DFT results

Calculations on trinickel silicide (Ni3Si) (space group Fm-3m, #225) (on the lattice of Mn3Si) with PBEsol+DMFT yield an electronic specific-heat coefficient γ of 8.116 mJ/(mol K²).